{"formula": "Gd2MgO4", "sg": "Pnma", "xc": "HSE06", "theoretical Eg^dir [eV]": 4.59, "theoretical band gap including spin-orbit coupling [eV]": 4.59}
{"formula": "ScTiIn2", "sg": "P4/mmm", "xc": "r²SCAN", "principal EFG component Vzz at the Sc site [×10²¹ V/m²]": 1.07, "EFG asymmetry parameter η at the Sc site": 0.00, "magnitude of e²qQ/h at the Sc site [MHz]": 5.70, "highest nuclear quadrupole resonance frequency of scandium [MHz]": 1.22, "principal EFG component Vzz at the Ti site [×10²¹ V/m²]": -0.05, "EFG asymmetry parameter η at the Ti site": 0.00}
{"formula": "Mn2FeGeN", "sg": "P4/mmm", "xc": "r²SCAN", "elastic stiffness constant C11 [GPa]": 225, "elastic stiffness constant C12 [GPa]": 35.6, "elastic stiffness constant C13 [GPa]": 63.1, "elastic stiffness constant C33 [GPa]": 298, "elastic stiffness constant C44 [GPa]": 47.9, "elastic stiffness constant C66 [GPa]": 48.2}
{"formula": "orthorhombic Li4SnS4", "xc": "r²SCAN", "average phonon frequency of the Li atoms [cm-1]": 287, "average phonon frequency of the Sn atoms [cm-1]": 148, "average phonon frequency of the S atoms [cm-1]": 219}
{"formula": "cubic spinel ZnGa2O4", "xc": "a learned potential, at 300 K with vibrations, on a structure that the potential relaxed and DFT didn't", "volume at room temperature from a machine-learned potential including vibrational effects [Å³/atom]": 10.32}
{"formula": "Fd-3m LuIr2(110) on Fm-3m Au(100), fit 4", "xc": "r2SCAN+rVV10", "W_sep [J m-2]": 3.26, "shortest distance across the interface [Å]": 2.60, "contact potential difference V_CPD [eV]": -0.749}
{"formula": "Ti2VC3", "sg": "Immm", "xc": "r²SCAN", "L*": 75, "colour parameter a*": 1, "CIE b*": -5, "colour coordinate C* (CIELAB)": 5}
{"formula": "Mg2Pt6B", "sg": "P4/mmm", "xc": "r²SCAN", "small-sphere absorption in water over the 400–700 nm range [μm²/μm³]": 15, "small-sphere absorption in water over the 700–1350 nm range [μm²/μm³]": 2.5}
{"formula": "Sc4RuPt3", "sg": "P4/mmm", "xc": "r²SCAN", "DOS at EF with SOC [per eV per atom]": 0.49, "spin-orbit-corrected cohesive energy E_coh [eV atom⁻¹]": 5.84}
{"formula": "TaW3", "sg": "Cmcm", "xc": "r²SCAN", "DOS at EF with SOC [per eV per atom]": 0.34, "spin-orbit-corrected cohesive energy E_coh [eV atom⁻¹]": 7.67}
{"formula": "InScO3", "sg": "Imma", "xc": "optB88-vdW", "wavenumber of the lowest-lying optical phonon at the Brillouin zone centre (negative if imaginary) [cm-1]": -37.56}
{"formula": "LiGaNpCl6", "sg": "P42nm", "xc": "r2SCAN+U", "mean net atomic charge of Li from Bader analysis [e]": 0.93, "mean net atomic charge of Ga from Bader analysis [e]": 0.79, "mean net atomic charge of Np from Bader analysis [e]": 2.36, "mean net atomic charge of Cl from Bader analysis [e]": -0.68}
{"formula": "Ca3Ag3Au2", "sg": "P-62m", "xc": "r²SCAN", "incompressibility [GPa]": 56}
{"formula": "Ge7Si2C", "sg": "R3m", "case": "at 12 GPa", "xc": "GGA-PBEsol", "theoretical band gap [eV]": 0.00}
{"formula": "CdSiN2", "sg": "Pna21", "xc": "r²SCAN", "remark": "signs depend on the cell's orientation", "piezo constant e15 [C m⁻²]": -0.39, "piezo constant e24 [C m⁻²]": -0.40, "piezo constant e31 [C m⁻²]": -0.47, "piezo constant e32 [C m⁻²]": -0.54, "piezo constant e33 [C m⁻²]": 0.86}
{"formula": "Sn2(PO4)Cl", "sg": "Ama2", "case": "valence-band holes", "xc": "HSE06+SOC", "maximum PF/τ at room temperature [×10¹⁰ W/(m K² s)]": 9.3, "maximum PF/τ at 600 K [×10¹⁰ W/(m K² s)]": 26, "maximum PF/τ at 900 K [×10¹⁰ W/(m K² s)]": 41}